| compound | space group | theory | remark | bulk modulus K [GPa] |
|---|---|---|---|---|
| Heusler Ru2FeSi | - | r²SCAN | - | 270 |
| Ti4NiIr3 | I4/mmm | r²SCAN | - | 215 |
| monoclinic In2Ga2GeSiAs3P | Cm, monoclinic | r²SCAN+rVV10 | - | 71 |
| tetragonal Al2CrS4 | I-4, tetragonal | r²SCAN | - | 44 |
| trigonal Ni2AlSi2 | P-3m1, trigonal | r²SCAN | - | 170 |
| Ti2GeSi3 | C2221 | r²SCAN | - | 141 |
| tetragonal La2MnIn8 | P4/mmm, tetragonal | r²SCAN | - | 54 |
| In2Ge2O7 | Fd-3m | r²SCAN | - | 229 |
| tetragonal Ba2CaRuO6 | I4/m, tetragonal | r²SCAN | not the ground state; doubtful | 122 |
| BaCrThN4 | P21/m | r²SCAN | - | 73 |
| B2 ErZn | Pm-3m, cubic | r²SCAN | - | 71 |
| tetragonal La2RuPt3Al4 | P-4m2, tetragonal | r²SCAN | - | 126 |